{"formula": "Pt2B", "sg": "P21/c, No. 14", "xc": "DFT (r2SCAN)", "interband ε2 (0.5 eV)": 53, "interband ε2 (0.75 eV)": 37, "interband ε2 (1 eV)": 31, "interband ε2 (1.25 eV)": 30, "interband ε2 (1.5 eV)": 23, "interband ε2 (2 eV)": 18}
{"formula": "Ta5Hf3", "sg": "P4/mmm, No. 123", "xc": "DFT (r2SCAN)", "volume [Å³ per atom]": 19.6}
{"formula": "Nb6PtSb", "sg": "Pm-3, No. 200", "xc": "DFT (r2SCAN)", "shear modulus [GPa]": 64.9, "Young's modulus [GPa]": 174, "Poisson ratio": 0.34, "density [g/cm³]": 10.2, "hydrostatic bulk modulus [GPa]": 184}
{"formula": "Ta4WIr5", "sg": "P4/mmm, No. 123", "case": "Mössbauer hyperfine parameters of 193Ir", "xc": "DFT (r2SCAN)", "mean isomer shift against Ir metal [mm/s]": 0.87}